trigonal YPt$_{2}$O$_{6}$ [P$\bar{3}$1m, trigonal] was studied in r²SCAN, where its total magnetic moment per atom equals 0.1 μB/atom.
MnNi deposited on amorphous Al$_{2}$O$_{3}$ was studied in r2SCAN with HSE06 band edges (remark: a learned potential made the glass; doubtful), where its p-type SBH equals 3.823 eV.
tetragonal Si$_{5}$C$_{3}$Ge$_{2}$ [I$\bar{4}$m2, tetragonal] ((001) in-plane biaxial strain of +1.6%) was studied in HSE, where its density of states N(E) averaged over approximately E$_{F}$ ± 0.2 eV equals 0.078 states/eV per atom and its mean in-plane stress (negative in compression) equals 3.424 GPa.
monoclinic Rb$_{3}$CmP$_{2}$S$_{8}$ [P2$_{1}$, monoclinic] was studied in r2SCAN+rVV10, where its Cm spin moment magnitude (with SOC) equals 6.57 Bohr magnetons and its net spin moment μ$_{S}$ from a spin-orbit calculation equals 6.84 μB per formula unit.
tetragonal YAgIn$_{5}$ [P4/mmm, tetragonal] was studied in r²SCAN, where its Y-4d N(E$_{F}$) per eV per Y atom equals 0.51, its Ag-4d N(E$_{F}$) per eV per Ag atom equals 0.081, its In-5s N(E$_{F}$) per eV per In atom equals 0.12 and its In-5p N(E$_{F}$) per eV per In atom equals 0.28.
MgUF5 [C2/c] was studied in r2SCAN+U, where its hole effective density of states (Nv) at room temperature equals 1.6e+21 cm^-3 and its energy offset ΔE to the next same-spin valence band equals 0.00 eV.
Within r²SCAN, Ni12Pt3Zn [P4/mmm] is found to have a calculated energy gap including spin-orbit interaction of 0.00 eV.
Within r2SCAN+rVV10 with HSE06 band edges, the 1L WSe$_{2}$/HfSiS interface (remark: this method failed a lab check: a barrier's change between two contacts, against spectra) is found to have an n-type SBH of 1.24 eV and a p-type SBH of 0.509 eV.
monoclinic Ba$_{2}$TiSe$_{4}$ [P2$_{1}$/m, monoclinic] was studied in r2SCAN+rVV10, where its isochoric specific heat capacity (298 K) equals 0.260 J g⁻¹ K⁻¹.
Within HSE, trigonal Ba$_{3}$HfSn$_{2}$O$_{9}$ [P$\bar{3}$m1, trigonal] is found to have a high-frequency dielectric constant ε$_{∞}$ of 4.05, a refractive index (RI) of 2.01, a birefringence of 0.001, a sub-gap reflectivity R of 0.113 and an optical polarizability of 25.7 Å³ per formula unit.
Within r²SCAN, monoclinic Li$_{2}$CeS$_{3}$ [C2/c, monoclinic] is found to have a m*$_{DOS}$ (electrons) of 34 m0, an electron effective density of states (Nc) at room temperature of 5.1e+21 cm^-3, a spacing of the two lowest CBs of 0.00 eV, an effective mass of a hole (m*$_{h}$) of 1.0 m0, a valence band DOS mass of 1.4 m0 and a hole effective density of states (Nv) at room temperature of 4.2e+19 cm^-3.
Within DD-RSH-CAM, S vacancy in MgS [R3m] (site 3a at 0 0 0.31) (remark: further charges may be stable) is found to have a charge-state transition level (0/2+) referenced to the VBM of 3.24 eV, a charge-state transition level (0/2+) under the CBM of 2.37 eV, an acceptor ionization energy (-/0) of 5.22 eV and a charge-state transition level (-/0) under the CBM of 0.38 eV.